| Compound | Space group | Functional | Result |
|---|---|---|---|
| tetragonal IK2NO8 | I-4m2 | DFT (PBE) | conventional cell volume 439.1 Å³; number of formula units Z 2 |
| orthorhombic AgBrCsRbTe | Cmc21 | r²SCAN+rVV10 | conventional cell volume 780.6 Å³; number of atoms in the cell 20 |
| Mg3Rh4Al | R-3m | DFT (r2SCAN) | conventional cell volume (hexagonal axes, 24 atoms) 342.2 Å³; volume per atom 14.26 Å³ |
| monoclinic Pt2SSe3 | P2/m | PBE+D3(BJ) | conventional cell volume 230.2 Å³; number of formula units Z 2 |
| rhombohedral As4Ga5P | R-3m | DFT (PBEsol) | conventional cell volume (hexagonal axes) 546.4 Å³; number of formula units Z 3; volume per atom 18.21 Å³ |
| WMo3N4 | C2/m | DFT (PBEsol) | conventional cell volume (16 atoms) 157.5 Å³ |
| Ga3NAs2 | P3m1 | MACE-MPA-0 (machine-learned potential) | conventional cell volume (6 atoms) 117.3 Å³ |
| hexagonal LuN3Zn3 | P63/mmc | hybrid DFT (HSE06) | conventional cell volume (14 atoms) 169.1 Å³ |
| PtSSe | Pmn21 | vdW-DF3-opt2 | conventional cell volume (12 atoms) 244.4 Å³ |
| orthorhombic FeMn2Ni | Pmm2 | DFT (PBEsol) | conventional cell volume 40.59 Å³; number of atoms in the cell 4 |
| trigonal C4HfSi3 | P3m1 | SevenNet-0 (machine-learned potential) | conventional cell volume 93.48 Å³; number of formula units Z 1 |
| orthorhombic GeTaV | Imma | DFT (r2SCAN) | conventional cell volume (12 atoms) 179.9 Å³ |
| cubic IrO6Pb2Sr | Fm-3m | DFT (LDA) | conventional cell volume (Z = 4) 581.2 Å³ |
| tetragonal AsNbZr | I4/mmm | DFT (PBEsol) | conventional cell volume 215.4 Å³; number of formula units Z 4 |
| Nb5Mo | P4/mmm | DFT (r2SCAN) | conventional cell volume 105.2 Å³; number of atoms in the cell 6; volume per atom 17.54 Å³ |
| Au2MgSiO4 | C2/m | TM | conventional cell volume (Z = 2) 180.3 Å³ |
| tetragonal yttrium dicarbide | I4/mmm | HISS | conventional cell volume 82.76 Å³; number of formula units Z 2 |
| Ca3Sn | Pm-3m | DFT (r2SCAN) | conventional cell volume (4 atoms) 124.8 Å³ |
| orthorhombic BiLi2S4Sb | Pmma | DFT (r2SCAN) | conventional cell volume 331.5 Å³; number of atoms in the cell 16; volume per atom 20.72 Å³ |
| cinnabar (HgS) | P3221 | rev-vdW-DF2 | conventional cell volume 145.9 Å³; number of atoms in the cell 6 |
| triclinic C28H8F10S4 | P-1 | r²SCAN+rVV10 | conventional cell volume 569.0 Å³; number of formula units Z 1 |
| orthorhombic CdHgOSe | Pca21 | DFT (r2SCAN) | conventional cell volume 343.5 Å³; number of formula units Z 4 |
| trigonal F2O6PtTe2 | P-3 | r²SCAN+rVV10 | conventional cell volume 155.9 Å³; number of formula units Z 1 |
| rhombohedral Au2SbSi | R3m | r²SCAN-L | conventional cell volume (hexagonal axes, 12 atoms) 255.1 Å³ |